{"compound": "CuMn2Ti3(PO4)6", "space_group": "P1", "method": "r2SCAN+U", "other spins edge below the valence band top [eV]": 0.65, "other spins edge above the conduction band bottom [eV]": 0.48}
{"compound": "Rb2KCrI6", "space_group": "R-3", "method": "r2SCAN+U+rVV10", "other spins edge below the valence band top [eV]": 0.07, "other spins edge above the conduction band bottom [eV]": 1.88}
{"compound": "Ca2NiTe4O10Cl2", "space_group": "P-1", "method": "r2SCAN+U", "other spins edge below the valence band top [eV]": 0.20, "other spins edge above the conduction band bottom [eV]": 0.20}
{"compound": "K3Sc3PaS8", "space_group": "R-3m", "method": "r2SCAN+rVV10", "other spins edge below the valence band top [eV]": 2.15, "other spins edge above the conduction band bottom [eV]": 0.08}